{"compound": "HgMoO4", "space_group": "C2/c", "system": "electron carriers", "method": "r2SCAN + SOC", "absolute Seebeck coefficient S(T = 600 K) at doping level N = 1e+18 cm⁻³ [μV/K]": -719, "absolute Seebeck coefficient S(T = 600 K) at doping level N = 1e+19 cm⁻³ [μV/K]": -521, "absolute Seebeck coefficient S(T = 600 K) at doping level N = 1e+20 cm⁻³ [μV/K]": -327, "absolute Seebeck coefficient S(T = 600 K) at doping level N = 1e+21 cm⁻³ [μV/K]": -155}
{"compound": "Na2S", "space_group": "Pnma", "system": "electron carriers", "method": "HSE06 + SOC", "absolute Seebeck coefficient S(T = 600 K) at doping level N = 1e+18 cm⁻³ [μV/K]": -418, "absolute Seebeck coefficient S(T = 600 K) at doping level N = 1e+19 cm⁻³ [μV/K]": -226, "absolute Seebeck coefficient S(T = 600 K) at doping level N = 1e+20 cm⁻³ [μV/K]": -78}
{"compound": "BiCuOTe", "space_group": "P4/nmm", "system": "electrons", "method": "HSE06 + SOC", "absolute Seebeck coefficient S(T = 600 K) at doping level N = 1e+18 cm⁻³ [μV/K]": -71, "absolute Seebeck coefficient S(T = 600 K) at doping level N = 1e+19 cm⁻³ [μV/K]": -191, "absolute Seebeck coefficient S(T = 600 K) at doping level N = 1e+20 cm⁻³ [μV/K]": -184, "absolute Seebeck coefficient S(T = 600 K) at doping level N = 1e+21 cm⁻³ [μV/K]": -70}
{"compound": "Ba2Mg2As2O", "space_group": "C2/m", "system": "hole transport", "method": "r2SCAN + SOC", "absolute Seebeck coefficient S(T = 600 K) at doping level N = 1e+18 cm⁻³ [μV/K]": 699, "absolute Seebeck coefficient S(T = 600 K) at doping level N = 1e+19 cm⁻³ [μV/K]": 501, "absolute Seebeck coefficient S(T = 600 K) at doping level N = 1e+20 cm⁻³ [μV/K]": 305, "absolute Seebeck coefficient S(T = 600 K) at doping level N = 1e+21 cm⁻³ [μV/K]": 124}
{"compound": "NbSeBr3", "space_group": "P2/c", "system": "electrons", "method": "r2SCAN + SOC", "remark": "The undoped crystal's own electrons and holes change the coefficient by 10 μV/K or more up to 10¹⁹ per cm³ at 900 K, and the second set's often at heavier doping and lower temperature too. Those values hang on the gap, and on giving electrons and holes the same relaxation time. r2SCAN usually makes a gap too narrow. HSE06 gives these bands a gap of 1.68 eV", "absolute Seebeck coefficient S(T = 600 K) at doping level N = 1e+18 cm⁻³ [μV/K]": -687, "absolute Seebeck coefficient S(T = 600 K) at doping level N = 1e+19 cm⁻³ [μV/K]": -490, "absolute Seebeck coefficient S(T = 600 K) at doping level N = 1e+20 cm⁻³ [μV/K]": -294, "absolute Seebeck coefficient S(T = 600 K) at doping level N = 1e+21 cm⁻³ [μV/K]": -108}
{"compound": "Ag2MgGeTe4", "space_group": "I-42m", "system": "hole transport", "method": "HSE06 + SOC", "absolute Seebeck coefficient S(T = 600 K) at doping level N = 1e+18 cm⁻³ [μV/K]": 530, "absolute Seebeck coefficient S(T = 600 K) at doping level N = 1e+19 cm⁻³ [μV/K]": 344, "absolute Seebeck coefficient S(T = 600 K) at doping level N = 1e+20 cm⁻³ [μV/K]": 178, "absolute Seebeck coefficient S(T = 600 K) at doping level N = 1e+21 cm⁻³ [μV/K]": 74}
{"compound": "CsBO2", "space_group": "R-3c", "system": "hole transport", "method": "r2SCAN + SOC", "remark": "The holes are so heavy that they may hop rather than move in bands, which the calculation assumes", "absolute Seebeck coefficient S(T = 600 K) at doping level N = 1e+18 cm⁻³ [μV/K]": 788, "absolute Seebeck coefficient S(T = 600 K) at doping level N = 1e+19 cm⁻³ [μV/K]": 590, "absolute Seebeck coefficient S(T = 600 K) at doping level N = 1e+20 cm⁻³ [μV/K]": 391, "absolute Seebeck coefficient S(T = 600 K) at doping level N = 1e+21 cm⁻³ [μV/K]": 186}
{"compound": "Sr2Pb", "space_group": "Pnma", "system": "electrons", "method": "HSE06 + SOC", "absolute Seebeck coefficient S(T = 600 K) at doping level N = 1e+18 cm⁻³ [μV/K]": -133, "absolute Seebeck coefficient S(T = 600 K) at doping level N = 1e+19 cm⁻³ [μV/K]": -134, "absolute Seebeck coefficient S(T = 600 K) at doping level N = 1e+20 cm⁻³ [μV/K]": -133}
{"compound": "K3ZnH5", "space_group": "I4/mcm", "system": "hole transport", "method": "r2SCAN + SOC", "absolute Seebeck coefficient S(T = 600 K) at doping level N = 1e+18 cm⁻³ [μV/K]": 706, "absolute Seebeck coefficient S(T = 600 K) at doping level N = 1e+19 cm⁻³ [μV/K]": 508, "absolute Seebeck coefficient S(T = 600 K) at doping level N = 1e+20 cm⁻³ [μV/K]": 313, "absolute Seebeck coefficient S(T = 600 K) at doping level N = 1e+21 cm⁻³ [μV/K]": 134}
{"compound": "Ga3O3(PO4)", "space_group": "R3m", "system": "electron carriers", "method": "HSE06 + SOC", "absolute Seebeck coefficient S(T = 600 K) at doping level N = 1e+18 cm⁻³ [μV/K]": -452, "absolute Seebeck coefficient S(T = 600 K) at doping level N = 1e+19 cm⁻³ [μV/K]": -259, "absolute Seebeck coefficient S(T = 600 K) at doping level N = 1e+20 cm⁻³ [μV/K]": -96}
{"compound": "La4Ge3", "space_group": "I-43d", "system": "hole transport", "method": "HSE06 + SOC", "absolute Seebeck coefficient S(T = 600 K) at doping level N = 1e+18 cm⁻³ [μV/K]": 20, "absolute Seebeck coefficient S(T = 600 K) at doping level N = 1e+19 cm⁻³ [μV/K]": 32, "absolute Seebeck coefficient S(T = 600 K) at doping level N = 1e+20 cm⁻³ [μV/K]": 82, "absolute Seebeck coefficient S(T = 600 K) at doping level N = 1e+21 cm⁻³ [μV/K]": 42}
{"compound": "CdC2O2N2H6I2", "space_group": "P-1", "system": "hole transport", "method": "r2SCAN + SOC", "absolute Seebeck coefficient S(T = 600 K) at doping level N = 1e+18 cm⁻³ [μV/K]": 684, "absolute Seebeck coefficient S(T = 600 K) at doping level N = 1e+19 cm⁻³ [μV/K]": 486, "absolute Seebeck coefficient S(T = 600 K) at doping level N = 1e+20 cm⁻³ [μV/K]": 286, "absolute Seebeck coefficient S(T = 600 K) at doping level N = 1e+21 cm⁻³ [μV/K]": 74}